Within SevenNet-0 (machine-learned potential), tetragonal Sr₂ScBiO₆ (P4/mmm) is found to have a unit cell volume of 147.3 Å³ and a number of formula units Z of 1.
cubic BaSrHfTiO₆ (F4̄3m) was studied in GGA-PBE, where its unit cell volume equals 542.3 Å³ and its number of formula units Z equals 4.
Within r²SCAN, tetragonal CaFe₂AsP (P4/mmm) is found to have a unit cell volume (Z = 2) of 173.8 Å³.
Within PET-OMat-S+D3(BJ) (machine-learned potential), monoclinic Zr₃Ge₃N₈ (C2) is found to have a unit cell volume (Z = 2) of 355.7 Å³.
Within PET-OMat-S+D3(BJ) (machine-learned potential), monoclinic Hf₂ZrTiS₈ (P2/m) is found to have a unit cell volume (12 atoms) of 249.9 Å³.
tetragonal ScHfZnCd (P4mm) was studied in MS0, where its unit cell volume equals 77.96 Å³ and its number of atoms in the cell equals 4.
orthorhombic Ba₂Ag₂S₃O (Fmmm) was studied in r²SCAN, where its unit cell volume (Z = 4) equals 770.9 Å³.
Ba2AuSb (Fm-3m) was studied in r2SCAN+D3(BJ), where its unit cell volume (16 atoms) equals 552.0 Å³.
tetragonal Pb₂SnSSe₂ (I4/mmm) was studied in MACE-MPA-0 (machine-learned potential), where its unit cell volume (Z = 2) equals 343.0 Å³.
Within rigid-ion Morse (force field), MgAl2O4 spinel (Fd-3m) is found to have a unit cell volume (Z = 8) of 526.0 Å³.
Within optB88-vdW, tetragonal CaBSiN (P4/nmm) is found to have a unit cell volume (Z = 2) of 104.2 Å³ and a volume per atom of 13.03 Å³.
Within r²SCAN, monoclinic Ta₄NbW₃C₄ (Pm) is found to have a unit cell volume (12 atoms) of 159.8 Å³ and a volume per atom of 13.32 Å³.
Within GGA-PBEsol, trigonal MgGeNP (P3m1) is found to have a unit cell volume (Z = 1) of 66.90 Å³ and a volume per atom of 16.73 Å³.
Within PBEsol, at 300 K with vibrations, on the crystal relaxed again in that, fcc silver is found to have a unit cell volume of 67.72 Å³ and a number of atoms in the cell of 4.
Within GGA-PBE, orthorhombic Y₃NiSi₂ (Pnma) is found to have a unit cell volume (Z = 4) of 523.4 Å³.
Within r²SCAN, tetragonal Pt₅ZnP (P4/mmm) is found to have a unit cell volume (7 atoms) of 105.2 Å³.